BEEF-vdW gives BeAg2SiS4 [I-42m] a B0 of 63 GPa.
r²SCAN predicts that Sc2MgAg2Au2In [P-4m2] has a ħω_p of 4.84 eV, a r.m.s. Fermi speed of 6.10 ×10⁵ m/s, a ρ·λ of 13.5 ×10⁻¹⁶ Ω m², a lowest Drude plasma frequency of 4.73 eV, a largest principal plasma frequency of 5.05 eV and a ρ × λ (best axis) of 12.9 ×10⁻¹⁶ Ω m².
r2SCAN+U gives the (110) surface of MgFeAlO4 [P4122] (ending in half a plane of Mg over FeAlO3, from the bulk band edges) a surface ionization potential (IP) of 6.02 eV.
PET-OMat-S (machine-learned potential) predicts that MoTiSi3C5 [P3m1] has a frequency of the lowest Γ-point optical mode (negative values denote imaginary frequencies) of 75.89 cm⁻¹.
r2SCAN+rVV10 gives the neutral nitrogen vacancy in Ba3N [P6_3/mcm] (μ_N at the N-rich limit) a formation energy before relaxation of 2.90 eV.
r2SCAN+rVV10 gives BiIn2GaS6 [P2_1/m] (evaluated at temperature T = 300 K) a median phonon group velocity (heat-carrying modes, κ_max direction) of 1.4 km/s and a median lifetime of phonons carrying heat along the best-conducting direction of 7.9 ps.
r²SCAN gives Ba3CaF8 [I4/mmm] a mean LO phonon frequency ωLO of 45 meV.
r2SCAN+rVV10 with HSE06 band edges gives the YSb (100) [Fm-3m]/Y6WO12 (01-12) [R-3] interface (remark: this method failed a lab check: a barrier's change between two metals on one substrate) an electron barrier height of 0.61 eV and a hole barrier height of 3.80 eV.
r2SCAN+U predicts that U2PuO6 [Immm] has a magnetic moment per atom of 0.00 μ_B/atom.
r²SCAN gives the (101) Co4NiIr5 surface [P2/c] a surface energy σ of 2.34 J/m2.
r2SCAN+rVV10 shifted to the HSE06 gap predicts that Sr2EuSbBr3 [P4/mmm] has a RI (long-wavelength limit) of 2.11, an ε∞ of 4.46, a real refractive index (589 nm) of 2.31, an optical birefringence (λ → ∞) of 0.082, a birefringence (λ = 589 nm) of 0.153 and a direct absorption edge (α = 1 μm⁻¹) of 1.84 eV.
r2SCAN+rVV10 gives LiAl5Se8 [P-42m] an energy above hull (E_hull) of 12 meV atom⁻¹, an atomisation energy per atom of 4.05 eV atom⁻¹ and a mass density of 3.81 g cm⁻³.
B3LYP gives C20H10N4S2 [P-1] (at p = 3 GPa) a calculated bandgap of 1.36 eV.
r²SCAN predicts that BaCu3Ga2 [Cmcm] has a L* value of 78, an a* of 2, a colour coordinate b* of 3 and a C* value in CIELAB color space of 4.
r²SCAN gives MgRh4CuGa2 [P4/mmm] a 4d-projected local density of states at the Fermi level per eV per rhodium atom of 0.74, a 3d-projected local density of states at the Fermi level per eV per copper atom of 0.52, a 4s-projected local density of states at the Fermi level per eV per gallium atom of 0.038 and a 4p-projected local density of states at the Fermi level per eV per gallium atom of 0.17.
r2SCAN and r2SCAN+rVV10 predicts that Ge2Sb2Se5 [P-3m1] (remark: has imaginary modes) has an ε∞ of 28.0, a RI of 5.30, a birefringence magnitude of 1.272, a sub-gap reflectivity R of 0.466, an optical polarizability of 48.1 Å³ per formula unit and a largest ωLO among the polar modes of 208 cm⁻¹.
HSE predicts that a defect pair of a silicon-on-zirconium substitution and a germanium-on-zirconium substitution in monoclinic ZrO2 (remark: a level of Ge_Zr–Si_Zr may be missing; shallow levels aren't counted) has a maximum stable charge of 1 e.
HSE predicts that Ac2(CN2)NCl [Cmmm] has a calculated bandgap of 2.62 eV.
r²SCAN gives Hf4SnPN2 [P-6m2] a real permittivity ε′ at 633 nm of 2.3 and an optical dielectric constant (imaginary part, 633 nm) of 21.
r²SCAN gives YNiZn [Pmma] a volume-normalised absorption cross-section of a small spherical particle in water over 400–700 nm of 18 μm²/μm³ and a volume-normalised absorption cross-section of a small spherical particle in water over 700–1350 nm of 5.3 μm²/μm³.
r2SCAN+rVV10 gives Mg7SBr12 [R-3] a formation energy per atom of -1.67 eV atom⁻¹.
r²SCAN predicts that the (01-12) Zn3TeO6 surface [R-3] has a surface energy σ of 0.99 J/m2.
DD-RSH-CAM predicts that a bismuth interstitial in Bi10Mo3O24 [C2] (remark: further charges may be stable) has a transition level ε(−1/−2) measured from the VBM of 3.57 eV, a transition level ε(−1/−2) measured down from the CBM of 1.01 eV, a transition level ε(−2/−3) measured from the VBM of 3.67 eV and a transition level ε(−2/−3) measured down from the CBM of 0.91 eV.
HSE predicts that In substituting for Al (site 7 of 8) in Al8PAs3Sb4 [Pm] (1 in 16) has a substitution energy E_sub of 0.49 eV.